DFT results

crystal & symmetry & theory & result \\
\hline
LiPrTl₂ & R-3m & DFT-PBE & cell volume V (hexagonal axes) 317.9 Å³; number of formula units Z 3 \\
Bi2O3 & Fd-3m & r2SCAN+D3(BJ) & cell volume V (Z = 16) 1399 Å³ \\
Lu₃In₅ & Cmmm & r2SCAN+SOC & cell volume V 386.4 Å³; number of atoms in the cell 16 \\
SrLaCoO₄ & P4/nmm & r2SCAN+U & cell volume V (14 atoms) 199.4 Å³ \\
W₄SnB₂ & I4/mcm & DFT-r2SCAN & cell volume V (28 atoms) 417.8 Å³ \\
Ta4FeRu3 & I4/mmm & DFT-r2SCAN & cell volume V 247.2 Å³; number of atoms in the cell 16 \\
ordered ZnS₀.₈₇₅Se₀.₁₂₅ & P3m1 & Stillinger-Weber (force field) & cell volume V (16 atoms) 322.9 Å³ \\
WHfMo2S8 & P-6m2 & HSE06+D3(BJ) & cell volume V (Z = 1) 211.6 Å³; volume per atom 17.64 Å³ \\
MnFeSe₂ & P-3m1 & DFT-PBE & cell volume V (4 atoms) 66.48 Å³; volume per atom 16.62 Å³ \\
TiIrO₄ & Cmmm & MACE-MPA-0 (machine-learned potential) & cell volume V (Z = 2) 133.1 Å³ \\
Cd₂MgS₂Se & Imm2 & PET-OMat-S (machine-learned potential) & cell volume V (12 atoms) 315.7 Å³ \\
Ge2Te3 & C2/c & r2SCAN+rVV10 & cell volume V (40 atoms) 1392 Å³ \\
CsCl-type ScIr & - & PET-MAD (a learned potential that was trained on r2SCAN), at its own relaxed structure and not DFT's & cell volume V (Z = 1) 33.18 Å³ \\
beta-lithium gallate & - & DFT-r2SCAN & cell volume V 171.6 Å³; number of formula units Z 4 \\
CaIn₂Pb & P4/mmm & DFT-r2SCAN & cell volume V (4 atoms) 108.3 Å³ \\
Ir₄Cd & R-3m & DFT-PBEsol & cell volume V (hexagonal axes, 15 atoms) 222.2 Å³ \\